Calculated properties

AMSET without the carriers' screening of phonons (r2SCAN's bands fitted to HSE06's, with spin-orbit coupling) gives orthorhombic Si₄TeS₂ in Pmn2₁ (temperature: 900, bands: hse06, carriers: holes, doping: 19) an intrinsic hole–polar-phonon scattering rate at 900 K of 113.9 per ps and an AMSET thermopower at 900 K for 10¹⁹ cm⁻³ hole doping of 469 uV/K.